When MnAc2RaS5 in I4/mcm is calculated with r²SCAN+rVV10, the maximum sphere-projected spin moment is 4.01 Bohr magnetons.
When IrCa3Si3 in Cmcm is calculated with r²SCAN, the elastic constant C11 is 169 GPa, the elastic constant C12 is 44.6 GPa, the elastic constant C13 is 55.1 GPa, the elastic constant C22 is 134 GPa, the elastic constant C23 is 39.6 GPa and the elastic constant C33 is 139 GPa.
We ran r²SCAN shifted to the HSE06 gap + spin-orbit coupling on Bi4La2O9 in P-3c1 and found that its E_onset (direct absorption, α = 1/μm) is 3.16 eV, its calculated absorption onset energy minus bandgap is 0.46 eV, its E_onset (direct absorption, α = 10/μm) is 3.51 eV, its absorption coefficient at 589 nm from direct transitions is 0.00 per μm and its ideal solar conversion efficiency of a 0.5 micron thick PV cell without phonon-assisted absorption is 2.9 %.
When Al3ZnRu2 in P4/mmm is calculated with r²SCAN, the plasma frequency ωp is 5.07 eV, the Fermi-surface rms average of vF is 7.59 ×10⁵ m/s, the electrical resistivity times electron MFP is 14.9 ×10⁻¹⁶ Ω m², the minimum unscreened plasma frequency is 4.11 eV, the largest principal plasma frequency is 5.49 eV and the ρ × λ (best axis) is 12.8 ×10⁻¹⁶ Ω m².
When AuCoBa2N in P4/mmm is calculated with r²SCAN, the shear modulus is 29.2 GPa, the modulus of elasticity is 75.4 GPa, the Poisson's ratio (μ) is 0.29, the density is 7.59 g/cm3, the bulk modulus of elasticity is 58.7 GPa and the universal anisotropic index is 1.9.
When the (0001) surface of Cr3InMn2Se8 in R-3m is calculated with r²SCAN, the workfunction is 5.18 eV.
We ran r²SCAN+SOC on AlAu6Ag2 in Immm (remark: doubtful: the cell and its end members may not have kept one structure) and found that its excess enthalpy over a mechanical mixture of I4/mmm Ag8Al and I4/mmm Au8Al is -44.72 meV per atom.
When PuCuRbTe2Se in P21/m is calculated with r²SCAN+rVV10, the occupied Pu 5f band center relative to the Fermi level is -1.35 eV, the number of electrons in occupied 5s states per Te atom is 1.7, the occupied Te 5s band center relative to the Fermi level is -10.71 eV, the number of electrons in occupied 5p states per Te atom is 4.6, the occupied Te 5p band center relative to the Fermi level is -2.19 eV and the number of electrons in occupied 4p states per Se atom is 4.5.
When MgNa2SiTe4 in I-42m (on the lattice of Na2MgSiSe4) is calculated with LDA+SOC, the frequency of the lowest Γ-point optical mode (negative values denote imaginary frequencies) is 66.82 cm⁻¹.
We ran r²SCAN on Pd4RhCo in C2/m and found that its magnetization is 0.67 T and its spin polarization P at the Fermi energy is -65 %.
We ran vdW-DF-C09 on BiLiRb2 in Cmcm (-1% biaxial strain in the (001) plane) and found that its frequency of the lowest Γ-point optical mode (negative values denote imaginary frequencies) is 41.63 cm⁻¹.
When VCu2NaO4 in I-42m is calculated with r²SCAN+U+rVV10, the shear modulus is 22 GPa and the modulus of elasticity is 62 GPa.
We ran r²SCAN+rVV10 with HSE06 band edges on a Sb(Sn) center in SnAu2K2S4 in P-1 and found that its emission bandwidth at 300 K for hole capture by a center of charge 0 is 0.44 eV.
When TcBe35O36 in P3m1 is calculated with r²SCAN, the max. atomic moment is 2.63 Bohr magnetons and the magnetization is 0.11 T.
When InAgAu2 in P4/mmm is calculated with GGA-PBEsol, the density is 14.31 g/cm3, the average distance from each atom to its closest neighbor is 2.887 Å, the a-axis lattice constant is 4.325 Å, the lattice constant c is 3.826 Å and the ⟨dNN⟩ (In site, 12-fold coordination) is 2.944 Å.
We ran r²SCAN+rVV10 on CuCsS6 in P-1 and found that its avg. Bader vol. (Cs) is 35.9 Å³, its avg. Bader vol. (Cu) is 14.0 Å³ and its avg. Bader vol. (S) is 24.7 Å³.
We ran r²SCAN + spin-orbit coupling on electrons in Ag2MgGeS4 in I-4 and found that its peak thermoelectric power factor per relaxation time at 300 K for a thermopower magnitude of 100 μV/K or more is 1.9 ×10¹⁰ W/(m K² s), its peak thermoelectric power factor per relaxation time at 600 K for a thermopower magnitude of 100 μV/K or more is 5.1 ×10¹⁰ W/(m K² s) and its peak thermoelectric power factor per relaxation time at 900 K for a thermopower magnitude of 100 μV/K or more is 13 ×10¹⁰ W/(m K² s).
We ran HSE06+D3(BJ) on Hf4Te5S3 in Cm (remark: doubtful: it includes the strain energy of another functional's geometry) and found that its excess enthalpy over a mechanical mixture of P-3m1 HfS2 and P-3m1 HfTe2 is 30.16 meV per atom.
We ran r²SCAN on caesium hexafluoroplatinate(IV) in P-3m1 and found that its shear modulus is 11.8 GPa, its modulus of elasticity is 30.5 GPa, its Poisson's ratio (μ) is 0.30, its density is 5.67 g/cm3, its bulk modulus of elasticity is 24.1 GPa and its universal anisotropic index is 0.53.
We ran HSE on Mo2AgSbO8 in I-4 and found that its calculated E_gap is 2.77 eV.
When SnPd5Y6 in Cmmm is calculated with r²SCAN, the ρλ product along the least favorable axis is 17.6 ×10⁻¹⁶ Ω m².
When Y2Te4O11 in C2/c is calculated with r²SCAN, the single-axis rms displacement u_rms (Y, 298 K) is 0.079 Å, the single-axis rms displacement u_rms (Te, 298 K) is 0.081 Å and the single-axis rms displacement u_rms (O, 298 K) is 0.101 Å.
When rhodium triiodide in C2/m is calculated with r²SCAN + spin-orbit coupling, the spin splitting of the valence band is 0.00 meV, the valence-band linear Rashba/Dresselhaus spin-splitting coefficient is 0.00 eV Å, the SOC-induced conduction-band spin splitting is 0.00 meV and the conduction-band spin-splitting coefficient α is 0.00 eV Å.
When indium pyrosilicate in C2/m is calculated with HSE, the calculated lowest direct band-gap energy E_dir is 4.739 eV.